NdYBr3 (#12) by r2SCAN+rVV10 => conventional cell volume (Z = 4) 617.2 Å³
RuO2 (#136) by vdW-DF-cx => conventional cell volume (Z = 2) 62.22 Å³
ScPd4ZnGa2 (#119) by PBEsol => conventional cell volume (32 atoms) 474.2 Å³
MgZrN2 (#156) by BLYP => conventional cell volume 52.74 Å³, number of formula units Z 1
SrAgAsO4 (Cmcm) by HSE06 => conventional cell volume (28 atoms) 429.8 Å³
Na2ZnSiS4 (#82) by optB88-vdW => conventional cell volume 353.7 Å³, number of formula units Z 2, volume per atom 22.11 Å³
HoCuS2 (#62) by r²SCAN => conventional cell volume 325.8 Å³, number of formula units Z 4
YCo2B6 (#71) by r²SCAN => conventional cell volume 157.9 Å³, number of formula units Z 2
ordered SnSe0.5Te0.5 (#166) by LDA => conventional cell volume (hexagonal axes, 24 atoms) 671.9 Å³
scheelite-type BaWO4 by r²SCAN => conventional cell volume (24 atoms) 404.2 Å³, volume per atom 16.84 Å³
PdNi2AuSn2 (#65) by PBEsol => conventional cell volume (Z = 2) 209.2 Å³, volume per atom 17.43 Å³
Ta3Ir12Ge2 (C222) by PBEsol => conventional cell volume (68 atoms) 1019 Å³, volume per atom 14.98 Å³